compound	symmetry	functional	result
CdCu8Mg7P8	P-4m2	r2SCAN	volume of the unit cell (24 atoms) 393.6 Å³; volume per atom 16.40 Å³
C10H15N3O5	P2_1	r2SCAN+rVV10	volume of the unit cell (Z = 2) 549.1 Å³
Ga5AgS8	P-4	HSE06	volume of the unit cell 303.8 Å³; number of formula units Z 1
Sr2Si5N8	Pmn21	vdW-DF-cx	volume of the unit cell 365.4 Å³; number of formula units Z 2